Simulation summary

Within r²SCAN, ZnBeSe2 [I-42d] (at 300 K) is found to have a lattice thermal conductivity (a) of 18 W/(m K), a lattice thermal conductivity (b) of 18 W/(m K) and a lattice thermal conductivity (c) of 18 W/(m K).
ZnSe(001) with a Pb overlayer was studied in r2SCAN with HSE06 band edges (remark: this method failed a lab check: a barrier's change between two contacts on one III–V crystal; this method failed a lab check: a barrier's change between two nitrides or other such compounds on Si or Ge), where its electron barrier equals 1.02 eV and its hole barrier equals 1.27 eV. As measured, Pb on ZnSe has a Schottky barrier for electrons of 1.16 eV (300 K, n-type).
Gd2SiO4(CO3) [P-1] was studied in r²SCAN, where its Neel temperature equals 2.6 K, its mean field temperature equals 5.1 K, its Curie Weiss temperature equals -5.1 K, its magnon bandwidth equals 0.42 meV, its fastest magnon speed equals 0.15 km/s and its slowest magnon speed equals 0.04 km/s.
Within r²SCAN, LiRa2IO6 [#225] is found to have a highest NQR line (O) of 2.69 MHz.
CuMnAs [#129] (ε_biax = -1% in the (001) plane) was studied in PBEsol (remark: not the ground state), where its lowest optical phonon at the zone centre (negative if imaginary) equals 67.16 cm⁻¹.
Within r2SCAN+SOC, electrons in Na2UTeO7 [Ama2] (remark: The electrons are so heavy that they may hop rather than move in bands, which the calculation assumes) is found to have a Seebeck coefficient at 600 K (doping 1e+18 per cm³) of -801 μV/K, a Seebeck coefficient at 600 K (doping 1e+19 per cm³) of -603 μV/K, a Seebeck coefficient at 600 K (doping 1e+20 per cm³) of -404 μV/K and a Seebeck coefficient at 600 K (doping 1e+21 per cm³) of -202 μV/K.
Ag2PbSnCl6 [#146] was studied in HSE06, where its mean electron mass equals 0.88 electron masses.
Hole carriers in strontium bromide (SrBr2) [#62] was studied in HSE06+SOC, where its highest power factor over relaxation time (300 K) equals 11 ×10¹⁰ W/(m K² s) and its highest power factor over relaxation time (600 K) equals 18 ×10¹⁰ W/(m K² s).